DFT results

We ran r2SCAN meta-GGA on CaRu2Ga2C (P4/mmm) and found that its Re ε_r at 633 nm wavelength is -0.97 and its imaginary dielectric function ε_2(633 nm) is 19.
We ran r2SCAN meta-GGA on HfNb2Sn (P4/mmm, #123) and found that its intraband plasma frequency is 4.15 eV, its v_F,rms is 4.44 ×10⁵ m/s, its ρ_0λ product is 13.7 ×10⁻¹⁶ Ω m², its ħω_p,min is 4.14 eV, its largest principal value of ω_p is 4.18 eV and its ρ_0λ along the best axis is 13.3 ×10⁻¹⁶ Ω m².
We ran HSE06 hybrid DFT on La6FeCl11 (C2/m, #12) and found that its calculated E_g (direct) is 0.78 eV.
We ran r2SCAN+rVV10 on RbSc5Te8 (C2/m, #12) and found that its main component V_zz of the EFG tensor at Rb is 2.95 ×10²¹ V/m², its Rb quadrupolar asymmetry parameter η_Q is 0.68, its magnitude of C_Q(Rb) is 9.52 MHz and its maximum rubidium nuclear quadrupole resonance (NQR) frequency is 5.11 MHz.